We ran r2SCAN+U on N_i in BaLa8CoSi6O26 (No. 143) and found that its change in the cell's net magnetic moment due to a single nitrogen interstitial is -1 μ_B.